DFT results

Within r2SCAN+rVV10, Cs3KZn2Cl8 in P-3m1 is found to have a Zn–Cl nearest-neighbor distance of 2.20 angstrom, a K–Cl nearest-neighbor distance of 2.93 angstrom and a Cs–Cl nearest-neighbor distance of 3.29 angstrom.
Within r2SCAN+U, CuAu2F8 in P21/c, monoclinic is found to have an Au–F nearest-neighbor distance of 1.90 angstrom and a Cu–F nearest-neighbor distance of 1.92 angstrom.
Within r2SCAN+rVV10, Cu2SnTe4 in I-42m, tetragonal is found to have a Cu–Te nearest-neighbor distance of 2.53 angstrom and a Sn–Te nearest-neighbor distance of 2.79 angstrom.